Simulation summary

| crystal | symmetry | system | method | result |
|---|---|---|---|---|
| As1 Au1 Ge1 | P3m1 | - | DFT (r2SCAN) | density of states within about 0.2 eV of the Fermi level 0.419 states/eV per atom; mean Fermi velocity 10.47 10⁵ m/s |
| Cu4 Mn1 Se4 | I$\bar{4}$2m | under 16 GPa pressure | DFT-LDA | density of states within about 0.2 eV of the Fermi level 0.306 states/eV per atom; spin polarisation near the Fermi level 96.24 %; largest spin moment on one atom 2.898 μB |